Simulation summary

LaCu4 (space group I4/mmm) / r²SCAN / average partial charge on lanthanum by Bader partitioning: 1.54 e / average partial charge on copper by Bader partitioning: -0.38 e
rock-salt ScSb (space group Fm-3m, no. 225), hole-type charge carriers / HSE06 + spin-orbit coupling / S at carrier concentration 1e+18 cm⁻³ and T = 300 K: -6 uV/K / S at carrier concentration 1e+19 cm⁻³ and T = 300 K: -6 uV/K / S at carrier concentration 1e+20 cm⁻³ and T = 300 K: -5 uV/K / S at carrier concentration 1e+21 cm⁻³ and T = 300 K: -1 uV/K